Q: What does r²SCAN+rVV10 give for lanthanum dioxycarbonate (Ama2, No. 40)?
A: The maximum acousto-optic figure of merit M2 for longitudinal waves is 1.14 10⁻¹⁵ s³/kg, the maximum n⁷p²/(ρv) for Brillouin scattering is 61.8 10⁻⁹ m² s/kg, the dn_avg/dP is 2.68 10⁻³ per GPa and the max. stress optical coefficient (SOC) is 2.60 per TPa.

Task: estimate the r²SCAN+rVV10 result for TaCu2KSe4 (Ama2, No. 40).
Answer: maximum acousto-optic figure of merit M2 for longitudinal waves 183.44 10⁻¹⁵ s³/kg, maximum n⁷p²/(ρv) for Brillouin scattering 1729.6 10⁻⁹ m² s/kg, dn_avg/dP 55.89 10⁻³ per GPa and max. stress optical coefficient (SOC) 34.6 per TPa

Task: estimate the r²SCAN+rVV10 result for orthorhombic ZnSnN2 (Pna21).
Answer: maximum acousto-optic figure of merit M2 for longitudinal waves 12.73 10⁻¹⁵ s³/kg, maximum n⁷p²/(ρv) for Brillouin scattering 1390 10⁻⁹ m² s/kg, dn_avg/dP -10.46 10⁻³ per GPa and max. stress optical coefficient (SOC) 4.90 per TPa

Task: estimate the r²SCAN+rVV10 result for Cd2Mg2Te3Se (C2, No. 5).
Answer: maximum acousto-optic figure of merit M2 for longitudinal waves 3.89 10⁻¹⁵ s³/kg, maximum n⁷p²/(ρv) for Brillouin scattering 26.8 10⁻⁹ m² s/kg, dn_avg/dP -0.54 10⁻³ per GPa and max. stress optical coefficient (SOC) 37.7 per TPa